Simulation summary

- stibivanite (VSb₂O₅) (space group C2/c): hybrid DFT (HSE06) theoretical band gap 3.56 eV
- tetragonal ZrNbN₂ (space group P4/mmm), sheared by +3.38% between the [110] and [001] axes: WC density of states within about 0.2 eV of the Fermi level 0.453 states/eV per atom, mean Fermi velocity 8.177 10⁵ m/s
- tetragonal MgFeSi₄O₁₀ (space group P4/ncc): r2SCAN+U theoretical least direct gap 3.73 eV
- AgGa4AlSe8 (space group P-42m): HISS+SOC lowest optical phonon at the zone centre (negative if imaginary) 43.97 cm⁻¹
- monoclinic Na₂FeH₂F₈ (space group C2/m): r2SCAN+U formation energy -2.32 eV per atom
- MgZn2P2 (space group P-3m1), holes: r2SCAN + spin-orbit coupling (remark: The undoped crystal's own electrons and holes change the coefficient by 10 μV/K or more up to 10¹⁸ per cm³ at 900 K, and the second set's often at heavier doping and lower temperature too. Those values hang on the gap, and on giving electrons and holes the same relaxation time. r2SCAN usually makes a gap too narrow. HSE06 gives these bands a gap of 1.22 eV) Seebeck coefficient at 300 K (doping 1e+18 per cm³) 551 μV/K, Seebeck coefficient at 300 K (doping 1e+19 per cm³) 355 μV/K, Seebeck coefficient at 300 K (doping 1e+20 per cm³) 174 μV/K, Seebeck coefficient at 300 K (doping 1e+21 per cm³) 47 μV/K
- tetragonal indium monoxide(101) slab (space group I4/mmm): DFT (r2SCAN) surface ionization energy 5.28 eV
- monoclinic Ba₂Pt₂Ga (space group C2/c): DFT (r2SCAN) interband ε2 (0.5 eV) 52, interband ε2 (0.75 eV) 42, interband ε2 (1 eV) 38, interband ε2 (1.25 eV) 26, interband ε2 (1.5 eV) 23, interband ε2 (2 eV) 16
- orthorhombic CaPd₃Bi (space group Imma): DFT (r2SCAN) mean Bader charge (Ca) 1.41 e, mean Bader charge (Pd) -0.47 e, mean Bader charge (Bi) 0.01 e
- monoclinic Li₄Ca₂MgSi₂N₆ (space group C2/m), holes in the valence band: r2SCAN + spin-orbit coupling Seebeck coefficient at 600 K (doping 1e+18 per cm³) 773 μV/K, Seebeck coefficient at 600 K (doping 1e+19 per cm³) 575 μV/K, Seebeck coefficient at 600 K (doping 1e+20 per cm³) 378 μV/K, Seebeck coefficient at 600 K (doping 1e+21 per cm³) 187 μV/K
- trigonal Cs₃Mg₂PuCl₉ (space group P3̄m1): r2SCAN+rVV10 formation energy -2.33 eV per atom
- trigonal Ba₆Pt₂Zn (space group P3̄1m): DFT (r2SCAN) states at the Fermi level 0.46 per eV per atom
- orthorhombic Ti₂Pd₃ (space group Cmcm): DFT (r2SCAN) nearest neighbours (Ti–Pd) 2.61 Å
- trigonal Mg₃Nb₆O₁₁ (space group P3̄m1): hybrid DFT (HSE06) theoretical band gap 1.23 eV
- rhombohedral UH₂Cl₂ (space group R3̄m): r2SCAN+rVV10 nearest neighbours (U–H) 2.16 Å, nearest neighbours (H–Cl) 2.48 Å
- monoclinic Rb₃Ce₂ScTe₆ (space group C2/m): r2SCAN+rVV10 energy above hull 15 meV/atom, cohesive energy 4.12 eV/atom, density 4.94 g/cm³, formation energy with spin-orbit coupling -1.579 eV/atom
- monoclinic CuZnGa₃ (space group C2/m): DFT (r2SCAN) electrons per atom (filled shells, Ga 4p) 2.2, band centre from the Fermi level (filled shells, Ga 4p) -3.96 eV
- orthorhombic CsH₂SI (space group Pmma): r2SCAN+rVV10 electrons per atom (filled shells, Cs 5p) 6.0, band centre from the valence band top (filled shells, Cs 5p) -7.24 eV, electrons per atom (filled shells, H 1s) 0.6, band centre from the valence band top (filled shells, H 1s) -5.31 eV, electrons per atom (filled shells, S 3p) 4.5, electrons per atom (filled shells, I 5p) 5.7
- Ti3Sn (space group Pm-3m), K substituting for Ti, 1 in 24: BEEF-vdW density of states within about 0.4 eV of the Fermi level 1.460 states/eV per atom
- monoclinic hafnium oxide, Ta-Mg pair (Ta_Hf–Mg_Hf): hybrid DFT (HSE06) transition level above valence band (-1/-2) 5.04 eV, transition level below conduction band (-1/-2) 0.65 eV, transition level above valence band (-2/-3) 5.62 eV, transition level below conduction band (-2/-3) 0.07 eV
- monoclinic YCu₂ScTe₄ (space group P2/m), holes in the valence band: HSE06 + spin-orbit coupling Seebeck coefficient at 600 K (doping 1e+18 per cm³) 446 μV/K, Seebeck coefficient at 600 K (doping 1e+19 per cm³) 278 μV/K, Seebeck coefficient at 600 K (doping 1e+20 per cm³) 128 μV/K
- orthorhombic Ag₃TaTe₂Se₂ (space group Cmm2): r2SCAN+rVV10 and r2SCAN strongest infrared line 253 cm-1, strongest infrared line's intensity 66.7 km/mol, total infrared intensity 182 km/mol, highest polar longitudinal frequency 258 cm-1
- monoclinic WHfSi₂ (space group P2₁/m): DFT (r2SCAN) density 11.21 g/cm³, mean distance to the nearest neighbour 2.558 Å, lattice constant a 4.981 Å, lattice constant b 4.090 Å, lattice constant c 6.097 Å, β of the conventional cell 93.42 °
- orthorhombic CsAg₂I₃ (space group Pnma): r2SCAN+rVV10 shifted to the HSE06 gap refractive index at long wavelengths 2.04, electronic permittivity 4.15, refractive index at 589 nm 2.12, birefringence at long wavelengths 0.055, birefringence at 589 nm 0.076, Abbe number 16
- rhombohedral MgHg₃SeTe₃ (space group R3m), As-on-Te substitution (next to 1 Hg and 3 Mg), 1/12 substitution: r2SCAN+D3(BJ)+SOC substitution energy 1.28 eV
- monoclinic Na₂MnVSe₄ (space group P2/m): DFT (r2SCAN) nearest neighbours (Mn–Se) 2.59 Å, nearest neighbours (V–Se) 2.59 Å, nearest neighbours (Na–Se) 2.93 Å
- C6H7ClO3 (space group P1): rVV10 volume 9.2 Å³ per atom
- monoclinic MgGa₂SnN₄ (space group Pm), neutral O in an interstitial position, pure-element reservoirs, 32-atom supercell: DFT (PBEsol) formation energy 0.42 eV
- L12 MnPt3 (space group Pm-3m): PBEsol+DMFT largest lasting moment of a d shell in the paramagnet 3.901 μB, largest instantaneous moment of a d shell 4.016 μB
- NaClF2 (space group P63/mmc): DFT (r2SCAN) energy above hull 9 meV/atom, cohesive energy 2.77 eV/atom, density 2.39 g/cm³
- Ni3AgCu2In2 (space group R3m): DFT (r2SCAN) density of states within about 0.2 eV of the Fermi level 0.541 states/eV per atom
- triclinic GaAl₃Te₆ (space group P1): r2SCAN+rVV10 volume 31.7 Å³ per atom